First-principles data

ZrIr2/Ge(111) contact
functional: r2SCAN with HSE06 band edges
remark: this method failed its lab check
Φ_Bn: 0.47 eV
Φ_Bp: 0.19 eV

tetragonal SnO2(110) with a Cu3Au-type NbIr3(110) overlayer
functional: r2SCAN+rVV10 with HSE06 band edges
remark: this method failed a lab check: a barrier's change between two metals on one substrate
Φ_Bn: -0.0411 eV
Φ_Bp: 2.89 eV

rhombohedral CuRhO2(10-14) with a cubic ZrRu(110) overlayer
functional: r2SCAN+rVV10 with HSE06 band edges
remark: this method failed a lab check: a barrier's change between two metals on one substrate
Φ_Bn: 1.06 eV
Φ_Bp: 1.23 eV

P63/mmc Hf(0001) on Fd-3m C(110), fit 4
functional: r2SCAN+rVV10 with HSE06 band edges
remark: this method failed a lab check: a barrier's change between two metals on one substrate
Φ_Bn: 4.45 eV
Φ_Bp: 0.855 eV